Computed values

DFT-r2SCAN predicts that monoclinic RbBaSiO4H (space group P2_1, monoclinic) has a volume of 15.8 Å³/atom. r2SCAN+rVV10 predicts that monoclinic C11H9F2N3O2 (space group P2_1, monoclinic) has an energy above hull of 339 meV/atom, a cohesive energy of 5.00 eV/atom and a density of 1.62 g/cm³. DFT-r2SCAN predicts that tetragonal Ag2MgSe4 (space group I4_1/a, tetragonal) has an energy of formation of -0.33 eV/atom. DFT-r2SCAN predicts that Dy2CuB8O16 (space group P21/c) (at 300 K) has a cubic forces at classical thermal displacements percent of harmonic of 12, a four phonon percent of heat carrying phonons scattering of 14 and a tunnelling percent of conductivity of 15. r2SCAN+rVV10 gives TlNbO3 (space group R-3) a mean Bader charge (Tl) of 0.79 e, a mean Bader charge (Nb) of 2.82 e and a mean Bader charge (O) of -1.21 e. DFT-r2SCAN gives rhombohedral dysprosium formate (space group R3m, rhombohedral) a vibrational free energy (50 K) of 156 meV/atom, a vibrational free energy (100 K) of 155 meV/atom, a vibrational free energy (200 K) of 148 meV/atom, a vibrational free energy (298 K) of 135 meV/atom, a vibrational free energy (600 K) of 70 meV/atom and a vibrational free energy (1000 K) of -59 meV/atom. DFT-r2SCAN gives the (021) facet of orthorhombic Al5GaRh6 (space group Cmmm, orthorhombic) (outermost layer Ga, subsurface Rh and, on the other side, outermost layer Rh, subsurface Al, Rh, Al, Rh, Al, Rh, Al, Rh and Al) a mean surface energy of 2.25 J/m² and a mean tensile surface stress averaged over directions of 2.3 N/m. DFT-HSE06 gives cubic MgLi6Br2Cl6 (space group Fm-3m, cubic) a calculated least direct gap of 7.09 eV and a calculated band gap with spin-orbit coupling of 7.00 eV.